With r2SCAN+rVV10, we obtain for C8H17N5O2 (P-1, triclinic) an effective mass of holes at 2° to the a-axis of 2.1 m₀, an effective mass of holes at 3° to the ac-plane normal of 24 m₀ and a valence-band hole effective mass at an angle of 2° to the reciprocal axis c* of 49 m₀.

With DFT (r2SCAN), we obtain for Rb2Sn(PO4)2 (P-3, trigonal) a theoretical E_g^dir (with SOC) of 4.73 eV.

With r2SCAN+rVV10, from the optical spectrum, we obtain for Y2Co3 (Cmce) a plasma frequency of the conduction electrons of 1.80 eV.

Calculations on Ag2Au3Sn (Cmmm, orthorhombic) with DFT (r2SCAN) yield a silver 4d density of states at the Fermi energy per eV per silver atom of 0.050, a gold 5d density of states at the Fermi energy per eV per gold atom of 0.079, a tin 5s density of states at the Fermi energy per eV per tin atom of 0.094 and a tin 5p density of states at the Fermi energy per eV per tin atom of 0.54.

Calculations on Ba3La3YTe8 (R-3m) with r2SCAN+rVV10 yield a maximum ρλ over the transport axes of 40.6 ×10⁻¹⁶ Ω m².

Calculations on a Sc3MgAu4(10-10) slab (R-3m, rhombohedral) with r2SCAN+rVV10 yield a surface energy σ of 1.5 J m⁻².

With r2SCAN+rVV10 with HSE06 band edges, we obtain for P-3m1 SnS2(0001) on I41/amd TiO2(101) a VBO (film relative to the substrate) of 1.17 eV and a CBO (film relative to the substrate) of -0.139 eV.

With DFT (r2SCAN), we obtain for Mg3CuAu4 (P4/mmm, tetragonal) a mean Mg Bader volume of 5.6 Å³, a mean Cu Bader volume of 11.8 Å³ and a mean Au Bader volume of 26.2 Å³.

With PET-OMat-S (machine-learned potential), we obtain for MgZrIrTl (F-43m, cubic) a lowest optical-branch frequency at the BZ center (negative for an imaginary mode) of 112.9 1/cm, a lattice thermal conductivity (κ_xx + κ_yy + κ_zz)/3 at 300 K of 2.579 W/mK and an orientation-averaged phonon thermal conductivity at 300 K for isotopically pure material of 2.590 W/mK.

With DFT (r2SCAN), we obtain for a neutral C vacancy in Sc2Mn2CSi2 (I4/mmm) (35-atom cell, from the pure elements) (remark: doubtful) an energy of formation of -0.6 eV.

With DFT (r2SCAN), we obtain for Ca2MgIr4P3 (P-4m2, tetragonal) a Mg quadrupolar coupling magnitude of 2.48 MHz and a highest-frequency Mg NQR line of 0.745 MHz.

Calculations on Pt2GaSi2 (P6_3/mmc, hexagonal) with DFT (r2SCAN) yield a heat of formation of -0.6 eV per atom.